r2SCAN+rVV10 predicts that CsTlCl2 [R-3m] has a NN Tl–Cl separation of 3.22 Å and a NN Cs–Cl separation of 3.42 Å.

RPA+ on HSE06's orbitals predicts that He migration by the interstitial mechanism in GaSb (zinc-blende, charge 0) has a migration energy for three-dimensional diffusion of 0.58 eV.

r2SCAN+rVV10 predicts that rhombohedral PuLiNa2Br6 [R3, No. 146] has a spacing between the uppermost valence band and the next one of like spin of 0.20 eV and a depth of the opposite-spin valence-band top below the VBM of 1.76 eV.

r2SCAN predicts that tetragonal ZrCdLi2F8 [I-4, No. 82] (absolute temperature 300 K) has a median mean free path of heat-carrying phonons of 24 nm, a v_median of heat-carrying phonons of 2.5 km s⁻¹ and a median τ of heat-carrying phonons of 8.6 ps.

r2SCAN predicts that orthorhombic Ga2AuMg3YGd2 [Amm2, No. 38] has a computed SOC-corrected band gap of 0.00 eV.

PET-OMat-S (machine-learned potential) predicts that tetragonal Al5Rh3 [P4mm, No. 99] has a V/N of 14.9 Å3/atom.

PBEsol+DMFT predicts that orthorhombic Al5Mn3 [Cmmm, No. 65] (-0.75% biaxial strain parallel to (001)) has a largest screened d-shell local moment in the paramagnetic phase of 2.264 μB and a maximum short-time (τ = 0) d-shell moment of 2.754 μB.

HSE06 gives cubic V4NbTi [F-43m, No. 216] (fixed TiNbCr4 cell) a DOS within ~0.2 eV of E_F of 1.310 states/eV per atom.

r2SCAN gives Zr3MoRu2 [P4/mmm] a lowest ω_opt(Γ) (< 0 if imaginary) of 85.68 1/cm.

r2SCAN+rVV10 predicts that EuCl2 [Pnma] has a computed band gap of 1.21 eV.

r2SCAN+rVV10 gives a statistically disordered mixed crystal of In0.369Al0.631P [F-43m, No. 216] a V/N of 22.1 Å3/atom.

r2SCAN predicts that hexagonal Mo2Ti3Ge3 [P63/mcm, No. 193] has a bulk modulus K of 168 GPa.